Computed values

CaLaBiFeO6 in Pc was studied in HSE, where its size of the largest magnetic moment inside any iron atomic sphere equals 3.96 Bohr magnetons and its size of the largest magnetic moment inside any bismuth atomic sphere equals 0.11 Bohr magnetons.
Within HSE, monoclinic Pd2ZrCeSb2 in C2/m, monoclinic (-1.5% [11-20] uniaxial strain) is found to have a net magnetization of 0.02 Bohr magnetons per atom.
Within HSE, orthorhombic Au2GeO3 in P212121, orthorhombic is found to have a computed direct gap Eg^dir of 1.68 eV.
The (100) surface of orthorhombic Cu2GeSSe2 in Cmc21, orthorhombic (t_film = 5.8 Å) was studied in vdW-DF2, where its surface EA equals 4.58 eV.
trigonal PdBaTeO6 in P312, trigonal was studied in r²SCAN shifted to the HSE06 gap, where its direct absorption edge (α = 1 μm⁻¹) equals 3.41 eV, its computed absorption threshold measured from the band-gap energy equals 0.09 eV, its direct absorption edge (α = 10 μm⁻¹) equals 3.70 eV, its α at 589 nm (direct transitions only) equals 0.00 per μm and its maximum theoretical PV efficiency for a 0.5-micrometer-thick absorber (direct absorption only) equals 1.7 %.
trigonal BiBaRbBr6 in P-31c, trigonal was studied in r²SCAN+rVV10, where its average QTAIM charge of Rb equals 0.86 e, its average QTAIM charge of Ba equals 1.58 e, its average QTAIM charge of Bi equals 1.55 e and its average QTAIM charge of Br equals -0.66 e.
Within r²SCAN, hexagonal La2RbC6O6N6Cl in P63/m, hexagonal is found to have a per-atom electron population of the occupied Cl(3p) states of 5.5 and a VBM-referenced center of mass of the occupied Cl 3p partial DOS of -0.84 eV.
tetragonal Cu3IrSc4 in I4/mmm, tetragonal (ordering with I4/mmm symmetry, 42% of pairs unlike) was studied in r²SCAN+rVV10, where its near-Fermi-level density of states (DOS, window half-width ≈ 0.4 eV) equals 0.629 states/eV per atom and its total energy with respect to the P4/mmm-ordered phase equals -14.24 meV/atom.
tetragonal SnAg2MgSe4 in I-42m, tetragonal (-0.75% isotropic strain within the (110) plane) was studied in TPSSh, where its computed band gap equals 0.86 eV.
Within r²SCAN+rVV10, orthorhombic CdC10N2H8Br2 in Cmmm, orthorhombic is found to have a valence band DOS mass of 3.1 m_e, an effective valence band density of states (300 K) of 1.4e+20 per cm³ and an energy spacing of the two uppermost valence bands of 0.37 eV.
Within r²SCAN+rVV10 shifted to the HSE06 gap, orthorhombic H3OF in Pnma, orthorhombic is found to have a refractive index na at 589 nm of 1.37, a real part of the refractive index for E ∥ b at 589 nm of 1.44 and a refractive index along the c axis at 589 nm of 1.41.
Within PET-MAD-S 1.6+D3(BJ) (machine-learned potential), trigonal Sn3ZrS8 in P3m1, trigonal is found to have an E_form of -0.92 eV per atom.
Within GGA-PBEsol, orthorhombic Al6NiTi12Si17 in Amm2, orthorhombic is found to have an E_form of -0.61 eV per atom.
Within DD-RSH-CAM, Cl on O's site in C16H12K2O6 in P21/c (site 4e at 0.08 0.66 0.32) is found to have an E(+1/0) - E_VBM of 3.81 eV, an E_CBM - E(+1/0) of 2.79 eV, an E(0/−1) - E_VBM of 6.47 eV and an E_CBM - E(0/−1) of 0.13 eV.
RuCo3Si8 in Cmmm (at 4 GPa) was studied in r²SCAN+rVV10, where its near-Fermi-level density of states (DOS, window half-width ≈ 0.4 eV) equals 0.373 states/eV per atom.
Within HSE, monoclinic HgAg2GeS2Se2 in C2, monoclinic is found to have a computed band gap of 0.96 eV.
Within r²SCAN+U, triclinic Np3NiK2O12 in P-1, triclinic is found to have an E_form of -2.41 eV per atom.
trigonal InScCdCl6 in P312, trigonal was studied in r²SCAN + SOC, where its energy separation of the spin-split valence bands equals 0.00 meV and its CB spin splitting equals 0.00 meV.
Within r²SCAN, monoclinic In4ZnLa in P21/m, monoclinic is found to have a shear modulus G of 14.5 GPa, a modulus of elasticity of 40.1 GPa, a Poisson ratio (ν) of 0.38, a crystal density of 7.37 g cm⁻³, a K of 56.6 GPa and an elastic anisotropy (universal index) of 3.1.
Within r²SCAN+rVV10 with HSE06 band edges, monolayer GaSe stacked on monolayer GeI2 (remark: this method failed a lab check: barrier for holes) is found to have a valence band discontinuity ΔEv (positive if higher in GeI2) of 0.077 eV.
trigonal Rh2LaO6 in P-31m, trigonal (temperature: 600 K) was studied in r²SCAN, where its phonon frequency below which 50% of the heat is carried equals 77 cm⁻¹ and its phonon frequency below which 90% of the heat is carried equals 289 cm⁻¹.
Within r²SCAN+rVV10, hexagonal NiGd6Te2 in P-62m, hexagonal is found to have an average on-site force constant of Gd of 79 N/m, an average on-site force constant of Ni of 48 N/m and an average on-site force constant of Te of 90 N/m.
Within r²SCAN, the Pr0.8Be0.2O0.85N0.37/GaN insulator-semiconductor interface (remark: a learned potential made the glass) is found to have an insulator density of 5.993 g cm⁻³ and an optical permittivity of the dielectric of 4.992.
InS in R-3m was studied in r²SCAN+rVV10, where its bulk elastic modulus equals 32 GPa.